With r2SCAN+rVV10, we obtain for BiSn2S4 in R-3m a N(E_F) with SOC of 0.57 per eV per atom.

Calculations on AlMo4Te4Se4 in F-43m with r²SCAN yield an energy above the convex hull of 6 meV/atom, an atomization energy per atom of 4.05 eV per atom, a crystal density of 6.60 g/cc and a ΔH_f (incl. SOC) of -0.554 eV per atom.

Calculations on La12Sc7Ga12SbO48 in R-3, no. 148 with r²SCAN yield a magnetization M of 0.00 Bohr magnetons per atom.

Calculations on K2NaUBr6 in P21/c, no. 14 with r2SCAN+U yield an energy offset ΔE to the next same-spin valence band of 0.00 eV and a splitting between the highest spin-up and highest spin-down valence states of 2.54 eV.

Calculations on conduction electrons in CuSnSbSe3 in P21/m, no. 11 with r2SCAN + spin-orbit coupling (remark: The undoped crystal's own electrons and holes change the coefficient by 10 μV/K or more up to 10¹⁹ per cm³ at 600 K and up to 10²⁰ at 900 K, and the second set's often at heavier doping and lower temperature too. Those values hang on the gap, and on giving electrons and holes the same relaxation time. r2SCAN usually makes a gap too narrow. HSE06 gives these bands a gap of 0.66 eV) yield a highest power factor normalised by the relaxation time at 300 K of 22 ×10¹⁰ W/(m K² s), a highest power factor normalised by the relaxation time at 600 K of 53 ×10¹⁰ W/(m K² s) and a highest power factor normalised by the relaxation time at 900 K of 80 ×10¹⁰ W/(m K² s).

With PET-OMat-S (machine-learned potential), we obtain for In3Pb in Pm-3m, no. 221 (remark: without LO-TO splitting) a highest phonon wavenumber at q = 0 (without LO–TO splitting) of 87 cm⁻¹.

Calculations on CaRh2Zn3 in P6/mmm, no. 191 with r²SCAN yield a bare intraband plasma frequency ħω_p of 3.32 eV, a minimum unscreened ħω_p over polarizations of 2.74 eV, a position of the lowest plasmon resonance of 6.31 eV, a plasmonic quality factor −ε_1/ε_2 at 633 nm of 0.23, a solar absorptance of an opaque sample of 44 % and a visible light transmittance of a 10 nm film of 34 %.

With r²SCAN, we obtain for La2Ag2O2TeS in P4mm a largest squared electromechanical coupling factor for thickness-shear vibration of 1.1 %, a maximum effective transverse piezoelectric coefficient e_31,f of 0.23 C/m² and a maximum thin-film energy harvesting figure of merit of 0.28 GPa.